First-principles data

Formula	Symmetry	Functional	450 nm reflectance [%]	550 nm reflectance [%]	633 nm reflectance [%]	650 nm reflectance [%]
ScPS	P4/nmm, tetragonal	r2SCAN meta-GGA	43	44	44	41
K3LiZn2F9	P-3m1, trigonal	r2SCAN meta-GGA	1	1	0.0	1